Within r2SCAN+rVV10, monoclinic PtTa2Se4S2 (C2/m) is found to have a plasma frequency of 2.24 eV, a rms Fermi velocity of 5.58 ×10⁵ m/s, a resistivity times mean free path of 56.4 ×10⁻¹⁶ Ω m², a lowest plasma frequency of 0.20 eV, a highest plasma frequency of 3.79 eV and a resistivity times mean free path along best axis of 19.8 ×10⁻¹⁶ Ω m². Within r2SCAN, monoclinic PtCa2As2 (C2/m) is found to have a plasma frequency of 2.25 eV, a rms Fermi velocity of 3.65 ×10⁵ m/s, a resistivity times mean free path of 41.7 ×10⁻¹⁶ Ω m², a lowest plasma frequency of 1.68 eV, a highest plasma frequency of 2.87 eV and a resistivity times mean free path along best axis of 34.9 ×10⁻¹⁶ Ω m². tetragonal HfY2Si2 (P4/mbm) was studied in r2SCAN, where its plasma frequency equals 2.73 eV, its rms Fermi velocity equals 2.87 ×10⁵ m/s, its resistivity times mean free path equals 20.5 ×10⁻¹⁶ Ω m², its lowest plasma frequency equals 2.46 eV, its highest plasma frequency equals 2.85 eV and its resistivity times mean free path along best axis equals 19.4 ×10⁻¹⁶ Ω m². Sr2CuGe (P21/m) was studied in r2SCAN, where its plasma frequency equals 2.09 eV, its rms Fermi velocity equals 3.49 ×10⁵ m/s, its resistivity times mean free path equals 42.1 ×10⁻¹⁶ Ω m², its lowest plasma frequency equals 1.20 eV, its highest plasma frequency equals 2.92 eV and its resistivity times mean free path along best axis equals 23.2 ×10⁻¹⁶ Ω m².